Computed values

Q: What does r2SCAN+D3(BJ) give for TaNbCSe2 (C2/m) (remark: without LO-TO splitting)?
A: The highest zone-center phonon frequency is 612 cm-1.

Task: estimate the r2SCAN meta-GGA result for the Ba-Ag-Zn compound Ba2AgZn3 (Fmmm).
Answer: net magnetic moment 0.0 μB/atom

Q: What does r2SCAN+rVV10 give for LiHoS2 (Fd-3m)?
A: The density is 4.91 g/cm³ and the energy above competing phases is -60 meV/atom.

Task: estimate the r2SCAN and HSE06 result for Er2CuGe4O12 (P-1).
Answer: static dielectric constant 8

Task: estimate the r2SCAN meta-GGA result for Na2PuZr2S6 (C2/m).
Answer: states at Fermi level with spin-orbit coupling 0.34 per eV per atom

Task: estimate the HSE06 hybrid DFT result for V3GaC (Pm-3m) (remark: doubtful).
Answer: shear modulus (Hill average) 130.3 GPa, Young's modulus (Hill average) 312.6 GPa, elastic constant C11 382.3 GPa, elastic constant C12 68.41 GPa, elastic constant C44 115.1 GPa and Poisson's ratio (Hill average) 0.199

Q: What does r2SCAN+rVV10 give for La6TeSe2S3 (C2/m)?
A: The band centre from the Fermi level (filled shells, Te 5p) is -3.83 eV, the electrons per atom (filled shells, Se 4p) is 4.5, the band centre from the Fermi level (filled shells, Se 4p) is -4.20 eV, the electrons per atom (filled shells, S 3p) is 4.4 and the band centre from the Fermi level (filled shells, S 3p) is -4.77 eV.

Q: What does r2SCAN+rVV10 give for rubidium titanium selenide (Rb2Ti2Se5) (C2/c)?
A: The formation energy is -1.4 eV/atom.

Task: estimate the r2SCAN meta-GGA result for the Mg-Cu-Zn compound MgCuZn (P-4m2).
Answer: states at the Fermi level per eV per atom of its element (Cu 3d) 0.064 and states at the Fermi level per eV per atom of its element (Zn 3d) 0.005

Task: estimate the DFT-LDA result for manganese iron hafnium silicide (MnFeHfSi2) (I-4m2).
Answer: formation energy -0.6 eV/atom

Q: What does r2SCAN meta-GGA give for Ta2V11 (R-3m)?
A: The nearest neighbours (V–V) is 2.31 Å and the nearest neighbours (Ta–V) is 2.82 Å.

Q: What does r2SCAN meta-GGA give for interfacial arsenic impurity on silicon lattice sites, NiSi(212) on Si(001) (0.56 x 10^14 cm^-2) (remark: a nearly equal site gives another shift; an idealized interface; this method failed its lab check)?
A: The shift of the electron barrier (doped less clean) is -0.10 eV.

Task: estimate the GGA-PBEsol result for cesium lithium titanium chloride (Cs2LiTiCl6) (P-3m1).
Answer: lowest optical phonon at the zone centre (negative if imaginary) 38.38 cm⁻¹

Task: estimate the r2SCAN meta-GGA result for RbLaSeTe (R3m) (cell parameters taken from CsLaSeTe).
Answer: mean distance to the nearest neighbour 3.283 Å and mean distance from the Rb site to its 6 nearest neighbours 3.731 Å

Task: estimate the HSE06 hybrid DFT result for Mg on the Hf site in O66.67Hf33.33 glass (site average) (remark: this method missed its lab check; a learned potential made the glass).
Answer: vertical level above valence band (charge -1 to -2) 2.90 eV and vertical level below conduction band (charge -1 to -2) 2.72 eV

Task: estimate the GGA-PBEsol result for zirconium cobalt germanide (ZrCoGe) (Pnma) (uniaxially strained by +1% along [010]).
Answer: density of states within about 0.4 eV of the Fermi level 0.730 states/eV per atom, energy relative to the unstrained cell 0.945 meV/atom and uniaxial stress, positive in tension 1.834 GPa

Q: What does r2SCAN with HSE06 band edges give for a Se antisite on the Zn site in zinc beryllium selenide (ZnBe2Se3) (Cc)?
A: The transition level above valence band (-1/-2) is 2.16 eV and the transition level below conduction band (-1/-2) is 1.37 eV.

Task: estimate the HSE06 hybrid DFT result for the W-Pd-Ag compound WPd2Ag (P4/mmm).
Answer: lowest optical phonon at the zone centre (negative if imaginary) 89.00 cm⁻¹

Q: What does r2SCAN meta-GGA give for MgAlF5·2H2O (Imma)?
A: The highest polar longitudinal frequency is 3716 cm-1.

Task: estimate the r2SCAN+rVV10 result for (Al2O3)0.399(SiO2)0.503(MgO)0.098 glass (remark: a learned potential made the glass; this method failed its lab check; its conductivities tend to be low).
Answer: Allen-Feldman thermal conductivity (600 K) 1.39 W/(m K)

Q: What does HSE06 hybrid DFT give for a (001)-oriented surface of lanthanum ruthenium telluride (La5RuTe4) (I4/m) (d_slab = 6.4 Å)?
A: The calculated band gap is 0.0 eV.

Q: What does r2SCAN meta-GGA give for glaserite-type K3TmV2O8?
A: The electron Frohlich coupling is 6.60, the hole Frohlich coupling is 9.49 and the mean longitudinal polar phonon is 37 meV.

Task: estimate the HSE06 hybrid DFT result for the Te-vacancy pair (Te(As)–v(Al)) in B3 AlAs (remark: shallow levels aren't counted).
Answer: highest stable charge 1 e and lowest stable charge -2 e

Q: What does r2SCAN+rVV10 give for La4Sb2PN2 (C2/m)?
A: The absorption of a small sphere in water (400 to 700 nm) is 7.4 μm²/μm³ and the absorption of a small sphere in water (700 to 1350 nm) is 5.5 μm²/μm³.